Computed values

- orthorhombic PdAg$_{7}$ (Pmm2): GGA-PBEsol volume of the conventional unit cell 130.8 Å³, number of atoms in the cell 8, volume per atom 16.36 Å³
- orthorhombic La$_{4}$O$_{4}$TeSe$_{2}$ (Amm2): r²SCAN volume of the conventional unit cell (Z = 2) 486.2 Å³, volume per atom 22.10 Å³
- tetragonal TiTa$_{4}$W$_{5}$ (P4/mmm): GGA-PBEsol volume of the conventional unit cell 163.1 Å³, number of atoms in the cell 10, volume per atom 16.31 Å³
- paraelectric LiNbO$_{3}$: DFT-LDA volume of the conventional unit cell (hexagonal axes, Z = 6) 309.0 Å³, volume per atom 10.30 Å³
- tetragonal PdSn$_{5}$Sb$_{4}$ (I4/mmm): PET-OMat-S (machine-learned potential) volume of the conventional unit cell 558.6 Å³, number of atoms in the cell 20, volume per atom 27.93 Å³
- monoclinic BiTe$_{2}$ (C2/m): HSE volume of the conventional unit cell 433.8 Å³, number of atoms in the cell 12
- tetragonal HgMnTe (P4/nmm): r2SCAN+rVV10 volume of the conventional unit cell 175.4 Å³, number of atoms in the cell 6, volume per atom 29.23 Å³
- tetragonal HfTiN$_{2}$ (I4$_{1}$/amd): r2SCAN+rVV10 volume of the conventional unit cell 169.3 Å³, number of formula units Z 4, volume per atom 10.58 Å³
- cubic Sr$_{2}$RuAlO$_{6}$ (Fm-3m): HSE (remark: not the ground state) volume of the conventional unit cell 452.6 Å³, number of formula units Z 4
- orthorhombic PtNiSi$_{2}$ (Pmc2$_{1}$): GGA-PBEsol volume of the conventional unit cell 107.1 Å³, number of atoms in the cell 8
- orthorhombic TiTa$_{2}$W$_{3}$ (Amm2): r²SCAN volume of the conventional unit cell 199.0 Å³, number of formula units Z 2, volume per atom 16.58 Å³
- monoclinic CdZn$_{3}$S$_{3}$Se (Cm): N12 volume of the conventional unit cell 341.6 Å³, number of formula units Z 2